DFT results

crystal & space group & method & result \\
\hline
wurtzite indium monoarsenide & - & PBE & volume of the unit cell 117.6 Å³; number of atoms in the cell 4 \\
C22H24O4S2 & P-1, #2 & r2SCAN+rVV10 & volume of the unit cell 498.2 Å³; number of formula units Z 1 \\